Simulation summary

Task: estimate the r2SCAN result for a disordered solid solution of ScPtxNi1−xSn (x = 0.238) in P-62m, No. 189.
Answer: mean nearest neighbour distances (Sc–Pt) 2.87 Å, mean nearest neighbour distances (Sc–Ni) 2.86 Å, mean nearest neighbour distances (Pt–Sn) 2.73 Å and mean nearest neighbour distances (Ni–Sn) 2.65 Å

Q: What does r2SCAN give for a disordered solid solution of YxSc1−xVO4 (x = 0.9) in I41/a, No. 88?
A: The mean nearest neighbour distances (Y–O) is 2.36 Å and the mean nearest neighbour distances (Sc–O) is 2.27 Å.

Task: estimate the r2SCAN result for a random alloy of Sr4Ir0.75Pd0.25O6 in R-3c.
Answer: mean nearest neighbour distances (Ir–O) 2.06 Å and mean nearest neighbour distances (Pd–O) 2.06 Å

Q: What does r²SCAN+rVV10 give for a disordered solid solution of InxGa1−xSe (x = 0.5) in R3m, No. 160?
A: The mean nearest neighbour distances (In–In) is 2.75 Å, the mean nearest neighbour distances (In–Ga) is 2.61 Å, the mean nearest neighbour distances (In–Se) is 2.64 Å, the mean nearest neighbour distances (Ga–Ga) is 2.47 Å and the mean nearest neighbour distances (Ga–Se) is 2.47 Å.

Q: What does r2SCAN give for a disordered solid solution of Sc2Ge0.5Si1.5O7 in C2/m, No. 12?
A: The mean nearest neighbour distances (Ge–O) is 1.74 Å and the mean nearest neighbour distances (Si–O) is 1.63 Å.

Task: estimate the r²SCAN+rVV10 result for a disordered solid solution of PbxSr1−xSe (x = 0.244) in Fm-3m, No. 225.
Answer: mean nearest neighbour distances (Pb–Se) 3.11 Å and mean nearest neighbour distances (Sr–Se) 3.11 Å

Task: estimate the r²SCAN+rVV10 result for a disordered solid solution of Ge(Se1−xSx)2 (x = 0.25) in I-42d, No. 122.
Answer: mean nearest neighbour distances (Ge–Se) 2.36 Å and mean nearest neighbour distances (Ge–S) 2.24 Å